Computed values

Calculations on OsY$_6$O$_{12}$ (R$\bar{3}$) with r²SCAN yield a formation enthalpy of -3.33 eV/atom.
With PBE+D3, we obtain for In$_3$Ru (P4$_2$/mnm) a formation enthalpy of -0.12 eV/atom.